Simulation summary

tetragonal Cl6FLi4Mn (space group I-4m2) / r²SCAN+U / CBM effective mass: 1.20 m₀
a-Al2O3/HfMn interface / r²SCAN with HSE06 band edges (remark: a learned potential made the glass; doubtful) / Schottky barrier Φ_p: 4.88 eV
melilite-type Be2GeO7Y2 / r2SCAN / single-axis rms displacement u_rms (Y, 0 K): 0.035 Å / single-axis rms displacement u_rms (Be, 0 K): 0.057 Å / single-axis rms displacement u_rms (Ge, 0 K): 0.033 Å / single-axis rms displacement u_rms (O, 0 K): 0.054 Å
Cu0.875Ag0.125AlS2 (space group I-42d), random alloy / r2SCAN / V/N: 18.7 A^3/atom